| formula | symmetry | functional | result |
|---|---|---|---|
| K2ZrI2Br4 | C2/m | r2SCAN+rVV10 | E above hull 13 meV per atom; cohesive energy per atom 3.51 eV/atom; mass per unit volume 3.89 g/cm^3; formation energy with SOC -1.656 eV/atom |
| palladium platinum chloride (PdPtCl₆) | #148 | PET-MAD-S 1.6 (machine-learned potential) | lowest optical phonon frequency at Γ (imaginary shown as negative) 116.2 cm⁻¹ |